{"compound": "trigonal BaCuTeO6", "space_group": "P312", "method": "r2SCAN", "vib. entropy (50 K) [J/(mol K)]": 18.0, "vib. entropy (100 K) [J/(mol K)]": 54.9, "vib. entropy (200 K) [J/(mol K)]": 126.9, "vib. entropy (298 K) [J/(mol K)]": 188.1, "vib. entropy (600 K) [J/(mol K)]": 323.1, "vib. entropy (1000 K) [J/(mol K)]": 432.0}
{"compound": "Eu(SCN)2", "space_group": "C2/c", "method": "r2SCAN", "vib. entropy (50 K) [J/(mol K)]": 25.2, "vib. entropy (100 K) [J/(mol K)]": 68.6, "vib. entropy (200 K) [J/(mol K)]": 135.8, "vib. entropy (298 K) [J/(mol K)]": 184.8, "vib. entropy (600 K) [J/(mol K)]": 284.2, "vib. entropy (1000 K) [J/(mol K)]": 364.7}
{"compound": "NH3", "space_group": "P213", "method": "r²SCAN+rVV10", "vib. entropy (50 K) [J/(mol K)]": 3.6, "vib. entropy (100 K) [J/(mol K)]": 13.2, "vib. entropy (200 K) [J/(mol K)]": 32.0, "vib. entropy (298 K) [J/(mol K)]": 47.2, "vib. entropy (600 K) [J/(mol K)]": 82.0, "vib. entropy (1000 K) [J/(mol K)]": 114.8}
{"compound": "orthorhombic CoAsS", "space_group": "Pca21", "method": "r2SCAN", "vib. entropy (50 K) [J/(mol K)]": 1.8, "vib. entropy (100 K) [J/(mol K)]": 12.3, "vib. entropy (200 K) [J/(mol K)]": 41.4, "vib. entropy (298 K) [J/(mol K)]": 65.4, "vib. entropy (600 K) [J/(mol K)]": 113.7, "vib. entropy (1000 K) [J/(mol K)]": 150.9}
{"compound": "monoclinic CaMnP4O12", "space_group": "C2/c", "method": "r²SCAN+U", "vib. entropy (50 K) [J/(mol K)]": 25, "vib. entropy (100 K) [J/(mol K)]": 81, "vib. entropy (200 K) [J/(mol K)]": 200, "vib. entropy (298 K) [J/(mol K)]": 302, "vib. entropy (600 K) [J/(mol K)]": 538, "vib. entropy (1000 K) [J/(mol K)]": 743}
{"compound": "triclinic C8H20Br2CoO6", "space_group": "P-1", "method": "r²SCAN+rVV10", "vib. entropy (50 K) [J/(mol K)]": 56, "vib. entropy (100 K) [J/(mol K)]": 148, "vib. entropy (200 K) [J/(mol K)]": 296, "vib. entropy (298 K) [J/(mol K)]": 418, "vib. entropy (600 K) [J/(mol K)]": 733, "vib. entropy (1000 K) [J/(mol K)]": 1054}
{"compound": "rhombohedral Ba3Cr2S6", "space_group": "R-3c", "method": "r2SCAN", "vib. entropy (50 K) [J/(mol K)]": 37, "vib. entropy (100 K) [J/(mol K)]": 118, "vib. entropy (200 K) [J/(mol K)]": 257, "vib. entropy (298 K) [J/(mol K)]": 355, "vib. entropy (600 K) [J/(mol K)]": 540, "vib. entropy (1000 K) [J/(mol K)]": 679}
{"compound": "CuFeO(PO4)", "space_group": "Pnma", "method": "r²SCAN+U", "vib. entropy (50 K) [J/(mol K)]": 6.4, "vib. entropy (100 K) [J/(mol K)]": 30.4, "vib. entropy (200 K) [J/(mol K)]": 85.6, "vib. entropy (298 K) [J/(mol K)]": 134.4, "vib. entropy (600 K) [J/(mol K)]": 245.6, "vib. entropy (1000 K) [J/(mol K)]": 340.0}
{"compound": "tetragonal MgMnGa4Se8", "space_group": "P-4", "method": "r²SCAN+rVV10", "vib. entropy (50 K) [J/(mol K)]": 67, "vib. entropy (100 K) [J/(mol K)]": 182, "vib. entropy (200 K) [J/(mol K)]": 368, "vib. entropy (298 K) [J/(mol K)]": 494, "vib. entropy (600 K) [J/(mol K)]": 731, "vib. entropy (1000 K) [J/(mol K)]": 907}
{"compound": "rhombohedral KClF6", "space_group": "R-3", "method": "r2SCAN", "vib. entropy (50 K) [J/(mol K)]": 32.8, "vib. entropy (100 K) [J/(mol K)]": 85.6, "vib. entropy (200 K) [J/(mol K)]": 173.6, "vib. entropy (298 K) [J/(mol K)]": 237.6, "vib. entropy (600 K) [J/(mol K)]": 365.6, "vib. entropy (1000 K) [J/(mol K)]": 464.8}
{"compound": "monoclinic SiSe2", "space_group": "P21/c", "expt.": "SiSe2 (phase not stated): standard entropy = 94.2 J/(mol K) (298 K)", "method": "r²SCAN+rVV10", "vib. entropy (50 K) [J/(mol K)]": 15.9, "vib. entropy (100 K) [J/(mol K)]": 38.4, "vib. entropy (200 K) [J/(mol K)]": 73.2, "vib. entropy (298 K) [J/(mol K)]": 98.1, "vib. entropy (600 K) [J/(mol K)]": 147.0, "vib. entropy (1000 K) [J/(mol K)]": 184.2}
{"compound": "monoclinic AlWO4", "space_group": "C2/m", "method": "r²SCAN+U", "vib. entropy (50 K) [J/(mol K)]": 3.0, "vib. entropy (100 K) [J/(mol K)]": 13.8, "vib. entropy (200 K) [J/(mol K)]": 48.0, "vib. entropy (298 K) [J/(mol K)]": 83.4, "vib. entropy (600 K) [J/(mol K)]": 167.4, "vib. entropy (1000 K) [J/(mol K)]": 238.8}
{"compound": "Bi2InS4Cl", "space_group": "C2/m", "method": "r²SCAN+rVV10", "vib. entropy (50 K) [J/(mol K)]": 48.8, "vib. entropy (100 K) [J/(mol K)]": 115.2, "vib. entropy (200 K) [J/(mol K)]": 220.8, "vib. entropy (298 K) [J/(mol K)]": 292.8, "vib. entropy (600 K) [J/(mol K)]": 427.2, "vib. entropy (1000 K) [J/(mol K)]": 528.0}
{"compound": "LaMgSn2", "space_group": "I-42m", "method": "r2SCAN", "vib. entropy (50 K) [J/(mol K)]": 26.4, "vib. entropy (100 K) [J/(mol K)]": 70.8, "vib. entropy (200 K) [J/(mol K)]": 131.6, "vib. entropy (298 K) [J/(mol K)]": 169.6, "vib. entropy (600 K) [J/(mol K)]": 238.4, "vib. entropy (1000 K) [J/(mol K)]": 288.8}
{"compound": "M-fergusonite PrNbO4", "method": "r2SCAN", "vib. entropy (50 K) [J/(mol K)]": 9.0, "vib. entropy (100 K) [J/(mol K)]": 33.6, "vib. entropy (200 K) [J/(mol K)]": 84.0, "vib. entropy (298 K) [J/(mol K)]": 125.4, "vib. entropy (600 K) [J/(mol K)]": 215.4, "vib. entropy (1000 K) [J/(mol K)]": 288.6}
{"compound": "BaBi2O6", "space_group": "Fddd", "method": "r2SCAN", "vib. entropy (50 K) [J/(mol K)]": 30.6, "vib. entropy (100 K) [J/(mol K)]": 77.4, "vib. entropy (200 K) [J/(mol K)]": 160.2, "vib. entropy (298 K) [J/(mol K)]": 226.8, "vib. entropy (600 K) [J/(mol K)]": 366.3, "vib. entropy (1000 K) [J/(mol K)]": 476.1}